Sc12Co6Rh in Im-3 was studied in r2SCAN+SOC, where its orbital magnetic moment of scandium with spins along the a axis equals -0.002 Bohr magnetons, its orbital magnetic moment of cobalt with spins along the a axis equals 0.031 Bohr magnetons and its orbital magnetic moment of rhodium with spins along the a axis equals 0.009 Bohr magnetons. Within r2SCAN+SOC, VCoPt$_2$ in No. 123 is found to have a Co orbital moment for magnetization along the c axis of 0.085 Bohr magnetons and a Pt orbital moment for magnetization along the c axis of 0.040 Bohr magnetons. Within r2SCAN+SOC, Rb$_2$MnBr$_6$ in No. 225 is found to have an orbital magnetic moment of manganese with spins along [1 1 $\bar{1}$] of 0.044 Bohr magnetons and an orbital magnetic moment of manganese with spins along [1 $\bar{1}$ 0] of 0.043 Bohr magnetons. Mn$_2$PtSe$_6$ in No. 12 was studied in r2SCAN+SOC, where its Mn orbital moment for magnetization along the b axis equals 0.021 Bohr magnetons. Within r2SCAN+SOC, Ti$_2$CrIr$_2$AuAl$_2$ in No. 115 is found to have a Ti orbital moment for magnetization along the c axis of -0.007 Bohr magnetons, an Au orbital moment for magnetization along the c axis of 0.009 Bohr magnetons and an orbital magnetic moment of titanium with spins along the a axis of -0.003 Bohr magnetons. Fe$_5$Ni$_2$ in No. 139 was studied in r2SCAN+SOC, where its Ni orbital moment for magnetization along the c axis equals 0.066 Bohr magnetons and its orbital magnetic moment of nickel with spins along the a axis equals 0.055 Bohr magnetons. Within r2SCAN+SOC, MoCrNiRh in No. 47 is found to have an orbital magnetic moment of nickel with spins along the a axis of 0.024 Bohr magnetons and an orbital magnetic moment of rhodium with spins along the a axis of 0.002 Bohr magnetons. Mn$_3$Pd$_4$Zn in No. 139 was studied in r2SCAN+SOC, where its Pd orbital moment for magnetization along the c axis equals 0.007 Bohr magnetons and its orbital magnetic moment of palladium with spins along the a axis equals 0.008 Bohr magnetons.